| compound | symmetry | functional | DOS at the Fermi level [per eV per atom] |
|---|---|---|---|
| Ta4Ni3S16 | C2/m | r2SCAN+rVV10 | 0.17 |
| Ta$_{2}$MoB$_{2}$ | P4/mbm | r²SCAN | 0.21 |
| Zr$_{2}$IrAu | P4/mmm | r²SCAN | 0.84 |
| Sr$_{2}$AgZn$_{3}$Ge$_{4}$ | P$\bar{4}$m2 | r²SCAN | 0.29 |
| Ti2VNi | P4/mmm | r²SCAN | 1.02 |
| Mn$_{4}$SbSe$_{8}$ | R$\bar{3}$m | r²SCAN | 0.28 |
| HfFeCoB2 | I-4m2 | r²SCAN | 0.51 |
| CaFeAl$_{4}$ | Pmma | r²SCAN | 0.29 |